Calculated properties

## intermetallic Ba$_{2}$MgPt$_{2}$ [Immm, orthorhombic]
r2SCAN results
quadrupole coupling size (Mg): 13.7 MHz
highest NQR line (Mg): 3.64 MHz

## zinc-blende InP, pair made of phosphorus-site carbon and indium-site silicon (CP–SiIn)
HSE06 results
net spin moment (charge 0): 0 μB

## Sr3SbAs [Pmmn]
r2SCAN+rVV10 results
elastic constant (C11): 73.0 GPa
elastic constant (C12): 18.0 GPa
elastic constant (C13): 33.0 GPa
elastic constant (C22): 59.7 GPa
elastic constant (C23): 17.1 GPa
elastic constant (C33): 60.8 GPa

## Ca5In [C2/m]
r2SCAN results
mean Bader charge (In): -2.65 e

## Cl4 Mn3 Te2 [Pnnm, orthorhombic]
HSE06 results
calculated band gap: 1.7 eV

## glassy HfO$_{2}$-TeO$_{2}$ (42 mol% HfO$_{2}$, balance TeO$_{2}$)
r2SCAN+rVV10 results
remark: a learned potential made the glass
electronic dielectric constant: 4.22
static dielectric constant: 17.4

## Lu3Au3Bi2Sb2 [I213]
HSE06 results
calculated band gap: 0.8 eV

## Zr4Rh [I4/m]
r2SCAN results
interband ε2 (0.5 eV): 72
interband ε2 (0.75 eV): 64
interband ε2 (1 eV): 43
interband ε2 (1.25 eV): 37
interband ε2 (1.5 eV): 31
interband ε2 (2 eV): 21

## beryllium calcium oxide (BeCaO$_{2}$) [I-42d, tetragonal]
HSE06 results
energy of formation: -2.8 eV/atom

## antifluorite Ca$_{2}$Ge, calcium vacancy (VCa)
r2SCAN with HSE06 band edges results
remark: further charges may be stable
unpaired electrons (charge +3): 1
unpaired electrons (charge +2): 0.00
unpaired electrons (charge -1): 1
unpaired electrons (charge -2): 0.00

## scandium nickel carbide (Sc$_{4}$Ni$_{2}$C$_{5}$) [Pmm2, orthorhombic]
anisotropic Eliashberg theory in r2SCAN results
superconducting temperature by anisotropic Eliashberg theory in r2SCAN: 0.0 K

## strontium cobalt ruthenium silicide (SrCoRuSi$_{2}$) [I-4m2, tetragonal]
r2SCAN results
states at the Fermi level: 0.44 per eV per atom